Simulation summary

Calculations on tetragonal K3O13Os2Ta2 in I4/mmm, #139 with r2SCAN yield a volume of the unit cell (40 atoms) of 493.6 Å³.

With r2SCAN+rVV10, we obtain for Pb2CdO2Cl2 in C2/m a unit cell volume (14 atoms) of 299.3 Å³.